Q: What does r2SCAN+rVV10 give for C13H13ClCuN2O2 (P-1)?
A: The electron effective mass m* is 43.00 m_e.

Q: What does HSE06 give for tetragonal RuRh2Pt (I-4m2) (uniaxial [001] strain of +1%)?
A: The wavenumber of the lowest-lying optical phonon at the Brillouin zone centre (negative if imaginary) is 143.1 cm^-1.

Task: estimate the r2SCAN+rVV10 result for monoclinic Rb2TaBr4F2 (C2/m).
Answer: ⟨μ_spin(Ta)⟩ including induced moments 1 Bohr magnetons

Q: What does r2SCAN give for monoclinic Y3Rh2Si4 (C2/m)?
A: The volume is 18.7 Å^3/atom.